We ran r²SCAN on tetragonal Sc₂MgAg (P4/mmm, tetragonal) and found that its formation energy is -0.14 eV atom⁻¹.
We ran r2SCAN+rVV10 with HSE06 band edges on a vacancy on the lanthanum sublattice (V_La) in monoclinic CaLaAgTe₃ (P2₁/m, monoclinic) (in the growth limit that most favours this defect) (remark: further charges may be stable) and found that its formation energy at the VBM for charge state +1 is 2.60 eV, its formation energy at the VBM for charge state -1 is 3.31 eV and its formation energy at the VBM for charge state -3 is 3.93 eV.
When tetragonal CrNi₉Ge₂ (P4/mmm, tetragonal) is calculated with r²SCAN, the net magnetization is 0.17 T and the P(E_F) is 46 %.
When paramontroseite VO₂ is calculated with r2SCAN+U, the theoretical bandgap energy is 0.91 eV. Measurements on VO2 (monoclinic) find a band gap of 0.7 eV (semiconducting phase below 68 C).
When orthorhombic Sc₂PtAu (Amm2, orthorhombic) is calculated with r²SCAN, the resistivity–mean free path product along the worst axis is 19.5 ×10⁻¹⁶ Ω m².
We ran r2SCAN with HSE06 band edges on a crystalline Ti₃VN₄/HfO₂ stack, with 4.5 O/nm² at the interface (remark: a learned potential made the glass; doubtful) and found that its Schottky barrier Φ_p is 2.973 eV.
We ran r2SCAN + SOC on holes in monoclinic YSbS₃ (P2₁/m, monoclinic) (remark: The undoped crystal's own electrons and holes change the coefficient by 10 μV/K or more up to 10¹⁸ per cm³ at 900 K, and the second set's often at heavier doping and lower temperature too. Those values hang on the gap, and on giving electrons and holes the same relaxation time. r2SCAN usually makes a gap too narrow. HSE06 gives these bands a gap of 1.36 eV) and found that its peak relaxation-time-normalized power factor at room temperature with S at least 100 μV K⁻¹ in absolute value is 7.4 ×10¹⁰ W/(m K² s).
We ran PBEsol on inverse perovskite La₃InO (ε_[110] = +0.75%, uniaxial) (remark: without LO-TO splitting) and found that its top zone-centre optical mode is 355 cm-1.
When orthorhombic TiNbPd₂ (Pmmm, orthorhombic) is calculated with r²SCAN, the resistivity–mean free path product along the worst axis is 17.7 ×10⁻¹⁶ Ω m².
We ran PBEsol + SOC on SrAu2Al2 (P4/nmm) and found that its resistivity ρ at 300 K is 30.0 μΩ cm.
We ran HSE06 + SOC on holes in YN (P63/mmc) and found that its maximum PF/τ at room temperature is 6.6 ×10¹⁰ W/(m K² s), its maximum PF/τ at 600 K is 24 ×10¹⁰ W/(m K² s) and its maximum PF/τ at 900 K is 48 ×10¹⁰ W/(m K² s).
When HgGaAlTe3Se (P1) is calculated with r²SCAN, the orientationally averaged effective hole mass (harmonic average) is 0.306 mₑ, the maximum phonon frequency at Γ (simulation cell) is 342.2 cm-1 and the ΔE_mix vs. I-4 HgGaAlTe₄ and I-4 HgGaAlSe₄ is 7.871 meV/atom.
When monoclinic ZnWO₄(010) deposited on rhombohedral AlF₃(01-12) is calculated with r2SCAN+rVV10 with HSE06 band edges, the valence band step from the substrate to the film is 2.26 eV and the conduction band step from the substrate to the film is -4.14 eV.
We ran r²SCAN on orthorhombic Bi₂InNbO₇ (Imma, orthorhombic) and found that its B_0 is 160 GPa.
When tetragonal V₅P₄ (I4/m, tetragonal) is calculated with r²SCAN (remark: metallic, and in good metals electrons carry most of the heat), the bulk/shear modulus ratio is 1.51, the P-wave velocity V_P is 6.92 km/s, the transverse elastic wave velocity v_t is 4.11 km/s, the average sound speed v_avg is 4.55 km/s, the θ_Debye is 560 K and the minimum lattice thermal conductivity κ_min is 1.4 W/(m·K).
We ran WC on hexagonal ReCoSi (P-62m, hexagonal) and found that its DOS within ~0.2 eV of E_F is 0.854 states/eV per atom.